DFT results

When Ca4PtAu2 (R-3m, #166) is calculated with DFT (r2SCAN), the CIE 1976 lightness is 79, the a* is 14, the CIELAB b* is 18 and the chroma in the CIE L*a*b* colour space is 23.
We ran r²SCAN+rVV10 on AuTeO4 (Cmmm) and found that its CIE 1976 lightness is 49, its a* is 8, its CIELAB b* is 5 and its chroma in the CIE L*a*b* colour space is 10.